When Mg3ZnO4 (space group P4/mmm) is calculated with r²SCAN, the dω_max/dP is 3.3 cm-1/GPa, the mode gamma of the highest-energy phonon is 0.92, the γ_min for phonon modes with ω ≥ 50 cm-1 is 0.43 and the bulk modulus is 173 GPa.
When β-NbH is calculated with r²SCAN, the elastic constant C11 is 255 GPa, the elastic constant C12 is 126 GPa, the elastic constant C13 is 119 GPa, the elastic constant C22 is 291 GPa, the elastic constant C23 is 194 GPa and the elastic constant C33 is 301 GPa.
We ran Meep, on r2SCAN+rVV10 on In3SbTe2 (space group Immm) and found that its extinction ratio of the wire grid at 248 nm is 20.5 dB and its transmission of the wire grid at 248 nm is 46 %.
When NiK₂O₂ (space group I4/mmm) is calculated with r2SCAN+U and HSE06, the static dielectric constant is 6.0.
We ran r2SCAN+rVV10 on Ca3LaBi3 (space group P213) and found that its K/G is 1.67, its compressional wave velocity is 3.43 km/s, its shear-wave speed c_s is 1.98 km/s, its mean acoustic wave velocity is 2.20 km/s, its θ_Debye is 205 K and its minimal lattice thermal conductivity (k_min) is 0.40 W/mK.
We ran DFT-LDA on Al₂La₄O (space group I4/mmm) and found that its theoretical band gap is 0.00 eV.
When TaMnRa₂O₆ (space group I4/mmm) is calculated with HSE, the theoretical band gap is 2.73 eV.
We ran r2SCAN0 on alpha-CuN₃ and found that its theoretical band gap is 3.73 eV. Experimentally, it has a band gap of 4.17 eV.
When Na₂RbH₃ (space group Immm) is calculated with HSE, the theoretical band gap is 4.06 eV.
When NiNb (space group P4/mmm) (in the NbPt lattice) is calculated with DFT-LDA, the magnetic moment is 0.00 μB/atom.
When Cu3ZrTe4 (space group P-43m) is calculated with r2SCAN+rVV10, the Cu 3d electron count per atom (filled states) is 9.7, the occupied Cu 3d band centre relative to E_F is -2.33 eV, the Zr 4d electron count per atom (filled states) is 3.1, the occupied Zr 4d band centre relative to E_F is -2.17 eV, the Te 5s electron count per atom (filled states) is 1.8 and the occupied Te 5s band centre relative to E_F is -10.89 eV.
When the random-alloy phase of NiFe₀.₅Pt₀.₅ (space group P4/mmm) is calculated with r²SCAN, the mean atomic volume is 12.3 Å^3/atom.